Computed values

HSE06 with spin-orbit coupling gives LaCO (C2/m) an E$_{inv}$ (HSE06, negative for inverted bands) of 4.60 eV, an E$_{g}$ (HSE06+SOC) of 4.33 eV and a topologically nontrivial band gap calculated with HSE06 of 0.00 eV.